First-principles data

* Zr6CoPt2 (Amm2): DFT-r2SCAN elastic constant (C44) 32.5 GPa, elastic constant (C55) 25.6 GPa, elastic constant (C66) 34.5 GPa
* orthorhombic Mo2C(110): DFT (LDA) surface energy 3.4 J/m²
* VTiMnSe2S2 (Cm, monoclinic): r2SCAN shifted to the HSE06 gap refractive index at 589 nm (at 17° from b) 3.38, refractive index at 589 nm (at 18° from a) 3.40, refractive index at 589 nm (nearly perpendicular to the ab plane) 3.91
* Ir2Eu3H12 (P-3m1, trigonal): DFT-r2SCAN mean electron effective mass 1.00 electron masses
* Y2MoO12Se3 (P-1, triclinic): DFT-r2SCAN highest polar longitudinal frequency 963 cm-1
* GaCsS3 (P2_1/c, monoclinic), at a temperature of 300 K: r2SCAN+rVV10 frequency below which heat is carried (50%) 29 cm-1, frequency below which heat is carried (90%) 125 cm-1
* Cu6Si (R-3m, rhombohedral): DFT-r2SCAN density 8.38 g/cm³, energy above competing phases 45 meV/atom, cohesive energy 4.02 eV/atom, states at Fermi level 0.27 per eV per atom
* C16H10ClN3O2Zn (P2_1/m, monoclinic): r2SCAN+rVV10 shifted to the HSE06 gap onset of direct absorption at 1 per μm 3.51 eV, theoretical onset above band gap 0.15 eV, onset of direct absorption at 10 per μm 3.59 eV, direct absorption at 589 nm 0.00 per μm, efficiency of an ideal solar cell 0.5 μm thick by direct absorption 1.2 %
* Pd6NiTa2 (P4_2/mnm, tetragonal): DFT-r2SCAN mean Bader charge (Ta) 1.57 e, mean Bader charge (Ni) -0.13 e, mean Bader charge (Pd) -0.50 e
* Sn2NpNaCl8 (P-1, triclinic): r2SCAN+rVV10 formation energy -1.7 eV per atom
* ScAgEuS3 (C2/m, monoclinic): DFT-r2SCAN plasma frequency 0.56 eV, rms Fermi velocity 1.05 ×10⁵ m/s, resistivity times mean free path 291 ×10⁻¹⁶ Ω m², lowest plasma frequency 0.18 eV, highest plasma frequency 0.68 eV, resistivity times mean free path along best axis 173 ×10⁻¹⁶ Ω m²
* V3SnCrTe8 (R3m, rhombohedral): r2SCAN+rVV10 volume 28 Å³ per atom
* Ce2LiCl6 (P2_1/c, monoclinic): DFT-HSE06 sizes of the largest moments within atomic spheres (Ce) 1.39 μB
* interface of Ga0.8125In0.1875Sb with Al0.5625In0.4375Sb on In0.375Ga0.625Sb(001): HSE06 with spin–orbit coupling electron barrier from the first layer into the second 0.660 eV, hole barrier from the first layer into the second 0.277 eV, theoretical first layer's gap 0.209 eV, theoretical second layer's gap 1.146 eV
* Ga3Ni2Y2 (C2/m, monoclinic): DFT-PBEsol formation energy -0.6 eV per atom
* rhombohedral CaPtF6 (01-12)/hexagonal ZnO (11-20): r2SCAN+rVV10 with HSE06 band edges valence offset (film less substrate) -1.72 eV, conduction offset (film less substrate) 0.401 eV
* Al4Ta2Sc (I4/mmm, tetragonal), constrained to the ScTa2Ga4 lattice: DFT-PBEsol density of states within about 0.2 eV of the Fermi level 0.393 states/eV per atom
* ZnRbCsSe (F-43m, cubic): DFT-PBEsol (remark: without LO-TO splitting) highest zone-center phonon frequency 91 cm⁻¹
* AuCu3Sr2 (Fmmm, orthorhombic): DFT-r2SCAN states at the Fermi level per eV per atom of its element (Sr 4d) 0.37, states at the Fermi level per eV per atom of its element (Cu 3d) 0.055, states at the Fermi level per eV per atom of its element (Au 5d) 0.045
* K2HfSnTe4 (P2/m): r2SCAN+rVV10 shifted to the HSE06 gap refractive index at long wavelengths 3.28, electronic permittivity 10.8, birefringence at long wavelengths 1.025, birefringence at 589 nm 0.560, onset of direct absorption at 1 per μm 1.27 eV, theoretical onset above band gap 0.90 eV
* PtCoF6 (R-3, rhombohedral), at a temperature of 600 K: r2SCAN+U frequency below which heat is carried (50%) 56 cm-1, frequency below which heat is carried (90%) 166 cm-1
* marcasite FeTe2 (Pnnm), I on Te's site, in the growth that favours it most: r2SCAN with HSE06 band edges (remark: further charges may be stable) formation energy with Fermi level in mid gap 2.27 eV
* ordered Hf0.5Zr0.5O2 (Pc, monoclinic), Ga_Hf-La_Hf associate, chemically ordered alloy: DFT-HSE06 (remark: some electrons of Ga_Hf(-3) may be the host's own; the host may rearrange around Ga_Hf(-3)) binding energy (positive if they attract) (Fermi level at the conduction band's bottom) -0.45 eV
* Y3Ir2Si4 (C2/m): DFT-r2SCAN (remark: metallic, and in good metals electrons carry most of the heat) bulk over shear modulus 2.30, longitudinal sound speed 5.09 km/s, transverse sound speed 2.67 km/s, mean sound speed 2.99 km/s, Debye temperature 330 K, minimum lattice thermal conductivity 0.80 W/(m K)
* SnLaGe2 (P4/mmm, tetragonal), recoil-free γ-ray resonance absorption by tin-119: DFT-r2SCAN isomer shift against CaSnO3 or SnO2 (Sn) 2.41 mm/s, quadrupole splitting (Sn) -1.19 mm/s, field gradient Vzz (Sn) 14.4 ×10²¹ V/m², field gradient's asymmetry (Sn) 0.00
* Mo2MgLa4O12 (P-1, triclinic): r2SCAN+U bulk modulus 107 GPa
* TlMgF3 fluoroperovskite, Zn_Tl center, sublattice concentration 1/8: OFR2 net spin moment of the cell 1 μB, largest spin moment on one atom 0.405 μB
* BiSnRh (F-43m, cubic): DFT-r2SCAN formation energy -0.2 eV per atom
* Al2MgSiN4 (I-42m, tetragonal), P_Si center: DFT-HSE06 transition level above valence band (+1/0) 4.40 eV, transition level below conduction band (+1/0) 0.08 eV
* Al5Cu2Y (Immm, orthorhombic): DFT-r2SCAN unscreened plasma energy of free electrons 4.81 eV, least unscreened plasma energy over polarisations 4.29 eV, lowest plasmon 15.18 eV, sunlight absorbed by an opaque piece 36 %, daylight through a 10 nm film 11 %, width of hyperbolic range 0.00 eV
* TaBaF7 (P2_1/m, monoclinic), electrons as charge carriers: HSE06 with spin–orbit coupling (remark: The electrons are so heavy that they may hop rather than move in bands, which the calculation assumes) Seebeck coefficient at 600 K (doping 1e+18 per cm³) -818 μV/K, Seebeck coefficient at 600 K (doping 1e+19 per cm³) -619 μV/K, Seebeck coefficient at 600 K (doping 1e+20 per cm³) -421 μV/K, Seebeck coefficient at 600 K (doping 1e+21 per cm³) -220 μV/K
* PtYCa (Pnma, orthorhombic): DFT-r2SCAN states at the Fermi level 0.84 per eV per atom